## tetragonal BaAuIn3 (#107)
PET-MAD-S 1.6 (machine-learned potential) results
conventional cell volume (10 atoms): 278.5 Å³

## orthorhombic V5InBC (#44)
r²SCAN results
conventional cell volume (16 atoms): 198.5 Å³

## tetragonal Ti2NbB2 (#127)
BEEF-vdW results
conventional cell volume: 120.8 Å³
number of atoms in the cell: 10
volume per atom: 12.08 Å³

## ScKSe2 (R3m)
PBEsol results
conventional cell volume (hexagonal axes): 333.4 Å³
number of formula units Z: 3

## triclinic SnGe2SiO8 (#2)
MACE-MPA-0 (machine-learned potential) results
conventional cell volume: 119.2 Å³
number of formula units Z: 1

## rutile SnO2 (P42/mnm)
PBEsol+D3(BJ) results
conventional cell volume (Z = 2): 74.39 Å³
volume per atom: 12.40 Å³

## WMoS2Se2 (P3m1)
PBE+D3(BJ) results
conventional cell volume (6 atoms): 111.3 Å³

## monoclinic Zr4AgCu (#12)
r²SCAN results
conventional cell volume (12 atoms): 244.1 Å³
volume per atom: 20.34 Å³